Simulation summary

| Crystal | Symmetry | Method | Largest purely electronic Pockels coefficient r_el [pm/V] |
|---|---|---|---|
| SrY₄Si₃O₁₃ | P6₃, no. 173 | r2SCAN | 0.04 |